| compound | symmetry | method | result |
|---|---|---|---|
| monoclinic PdSe₂ (palladium diselenide) | C2/m, No. 12 | r2SCAN | unscreened free-electron (Drude) plasma energy 3.11 eV; lowest of the three principal unscreened plasma energies 2.46 eV; lowest bulk plasmon energy 19.08 eV; −Re(ε)/Im(ε) at a wavelength of 633 nm 0.10; total solar absorptance of an opaque surface 43 %; T_lum (film thickness 10 nm) 26 % |
| SrIrPtAl5 | Imm2 | r2SCAN | unscreened free-electron (Drude) plasma energy 4.77 eV; lowest of the three principal unscreened plasma energies 3.95 eV; lowest bulk plasmon energy 15.17 eV; −Re(ε)/Im(ε) at a wavelength of 633 nm 0.61; total solar absorptance of an opaque surface 38 %; T_lum (film thickness 10 nm) 36 % |
| orthorhombic BTaTi | Cmcm, No. 63 | r2SCAN | unscreened free-electron (Drude) plasma energy 5.43 eV; lowest of the three principal unscreened plasma energies 3.44 eV; lowest bulk plasmon energy 21.29 eV; total solar absorptance of an opaque surface 42 %; T_lum (film thickness 10 nm) 31 %; hyperbolic window width 0.00 eV |
| hexagonal Al₃Cu₂PdZr₃ | P6̄2m, No. 189 | r2SCAN | unscreened free-electron (Drude) plasma energy 2.62 eV; lowest of the three principal unscreened plasma energies 2.02 eV; lowest bulk plasmon energy 15.67 eV; total solar absorptance of an opaque surface 44 %; T_lum (film thickness 10 nm) 24 %; hyperbolic window width 0.00 eV |
| cubic HfMoRhTi | F4̄3m, No. 216 | r2SCAN | unscreened free-electron (Drude) plasma energy 5.09 eV; lowest bulk plasmon energy 13.49 eV; total solar absorptance of an opaque surface 39 %; T_lum (film thickness 10 nm) 17 %; mean ε2 over 800–2500 nm (interband only, no Drude term) 36 |
| monoclinic GaSeTe₂Y₄ | P2/m, No. 10 | r2SCAN+rVV10 | unscreened free-electron (Drude) plasma energy 3.30 eV; lowest of the three principal unscreened plasma energies 3.00 eV; lowest bulk plasmon energy 15.49 eV; total solar absorptance of an opaque surface 60 %; T_lum (film thickness 10 nm) 50 %; hyperbolic window width 0.00 eV |
| Sc2GeTe | P63/mmc | r2SCAN | unscreened free-electron (Drude) plasma energy 2.08 eV; lowest of the three principal unscreened plasma energies 1.78 eV; lowest bulk plasmon energy 16.33 eV; total solar absorptance of an opaque surface 57 %; T_lum (film thickness 10 nm) 37 %; hyperbolic window width 0.00 eV |
| orthorhombic Cu₂GePt₅ | Pbam, No. 55 | r2SCAN | unscreened free-electron (Drude) plasma energy 3.95 eV; lowest of the three principal unscreened plasma energies 3.59 eV; −Re(ε)/Im(ε) at a wavelength of 633 nm 0.40; total solar absorptance of an opaque surface 34 %; T_lum (film thickness 10 nm) 24 %; hyperbolic window width 0.00 eV |
| tetragonal AuBi₂Pd₉ | P4/mmm, No. 123 | r2SCAN | unscreened free-electron (Drude) plasma energy 2.57 eV; lowest of the three principal unscreened plasma energies 2.33 eV; −Re(ε)/Im(ε) at a wavelength of 633 nm 0.26; total solar absorptance of an opaque surface 34 %; T_lum (film thickness 10 nm) 16 %; hyperbolic window width 0.00 eV |
| tetragonal Ir₄NiW₃ | I4/mmm, No. 139 | r2SCAN | unscreened free-electron (Drude) plasma energy 4.29 eV; lowest of the three principal unscreened plasma energies 2.92 eV; total solar absorptance of an opaque surface 36 %; T_lum (film thickness 10 nm) 11 %; hyperbolic window width 0.00 eV; mean ε2 over 800–2500 nm (interband only, no Drude term) 56 |
| cubic AsNiP | P2₁3, No. 198 | r2SCAN | unscreened free-electron (Drude) plasma energy 1.64 eV; lowest bulk plasmon energy 21.10 eV; total solar absorptance of an opaque surface 43 %; T_lum (film thickness 10 nm) 10 %; mean ε2 over 800–2500 nm (interband only, no Drude term) 19 |
| orthorhombic MoTi₃Zn₂ | Cmmm, No. 65 | r2SCAN | unscreened free-electron (Drude) plasma energy 2.56 eV; lowest of the three principal unscreened plasma energies 2.20 eV; lowest bulk plasmon energy 15.07 eV; total solar absorptance of an opaque surface 43 %; T_lum (film thickness 10 nm) 18 %; hyperbolic window width 0.00 eV |
| Ba2Au2SnP | P-6m2 | r2SCAN | unscreened free-electron (Drude) plasma energy 3.18 eV; lowest of the three principal unscreened plasma energies 0.45 eV; lowest bulk plasmon energy 10.58 eV; total solar absorptance of an opaque surface 57 %; T_lum (film thickness 10 nm) 43 %; hyperbolic window width 0.32 eV |
| orthorhombic Ag₃Ba₄Cu | Pmm2, No. 25 | r2SCAN | unscreened free-electron (Drude) plasma energy 3.52 eV; lowest of the three principal unscreened plasma energies 2.68 eV; lowest bulk plasmon energy 7.48 eV; −Re(ε)/Im(ε) at a wavelength of 633 nm 0.63; total solar absorptance of an opaque surface 43 %; T_lum (film thickness 10 nm) 48 % |
| tetragonal Hf₂Ni₉Ti | P4/mmm, No. 123 | r2SCAN | unscreened free-electron (Drude) plasma energy 2.16 eV; lowest of the three principal unscreened plasma energies 1.74 eV; lowest bulk plasmon energy 15.34 eV; total solar absorptance of an opaque surface 39 %; T_lum (film thickness 10 nm) 10 %; hyperbolic window width 0.00 eV |
| tetragonal Ge₂LaPtZn | P4/nmm, No. 129 | r2SCAN | unscreened free-electron (Drude) plasma energy 4.42 eV; lowest of the three principal unscreened plasma energies 2.42 eV; lowest bulk plasmon energy 13.66 eV; total solar absorptance of an opaque surface 44 %; T_lum (film thickness 10 nm) 23 %; hyperbolic window width 0.00 eV |